Computed values

Cd4Te3S [P-43m]; derived from a search for surface states (r2SCAN+rVV10); semilocal E_g(surface)/E_g(bulk) 98 %